compound & symmetry & theory & remark & density of states within about 0.2 eV of the Fermi energy [states/eV per atom] & spin polarization near EF [%] & largest on-site spin moment [μ_B] \\
\hline
LaFe2Al & R-3m & HSE12s & doubtful: the cell isn't fully relaxed & 0.717 & -32.38 & 3.220 \\